formula	symmetry	case	theory	remark	substitution energy [eV]
trigonal K2BaTa3O9	No. 164	point defect Zr_Ta (site 2 of 2), 1 in 6	r2SCAN	-	-1.94
BaP2O4H4	Ccce	N substituting for O, 1 in 16	SevenNet-l3i5+D3(BJ) (machine-learned potential)	-	4.72
Nb3In	Pm-3n	Ni substituting for In, 1 in 8	r²SCAN+rVV10	-	0.34
Sr3CaF8	I4/mmm	Ag substituting for Ca, 1 in 4	HSE06	doubtful: it includes the strain energy of another functional's geometry	9.62
hexagonal NaO	No. 194	point defect S_O, 1 in 16	HSE06	doubtful: it includes the strain energy of another functional's geometry	0.60
MoAl4	Cm	Bi substituting for Al (site 4 of 7), 1 in 24	PBEsol	-	1.16
monoclinic ordered Ga0.625Al0.375P	No. 8	point defect Ge_P (site 4 of 8), 1 in 16	r²SCAN+D3(BJ)	-	2.04
monoclinic Hf2InTe4	No. 10	point defect Ta_Hf (site 1 of 2), 1 in 8	r²SCAN+SOC	doubtful: it includes the strain energy of another functional's geometry	1.97
tetragonal Sc2IrAg	No. 123	point defect Pt_Ag, 1 in 8	PBEsol	-	-1.97
Ga3Al4P2As5	I-4m2	Zn substituting for Al (next to 2 As and 2 P), 1 in 8	r²SCAN+D3(BJ)-ATM	-	1.43
Y3Ir2AgIn3	P31m	Zn substituting for Ir, 1 in 6	LDA	doubtful: it includes the strain energy of another functional's geometry	0.36
chalcopyrite AgInS2	No. 122	point defect Zr_Ag, 1 in 10	PBEsol	-	-0.02
tetragonal SrMg2PtSi	No. 107	point defect Ag_Pt, 1 in 5	HSE06	-	1.69
orthorhombic LaTaO4	-	point defect Y_Ta, 1 in 4	PBEsol	-	2.94
chalcopyrite ZnSiP2	I-42d	Se substituting for Si, 1 in 8	HSE06	-	3.40
trigonal TiSnS2Se2	No. 164	point defect Al_Ti, 1 in 4	PET-OMat-S+D3(BJ) (machine-learned potential)	-	1.60